compound & space group & theory & E above hull [meV per atom] & crystal binding energy relative to isolated atoms [eV per atom] & density [g/cc] \\
\hline
monoclinic BaScBS4 & P21/m & DFT (r2SCAN) & 73 & 5.10 & 3.61 \\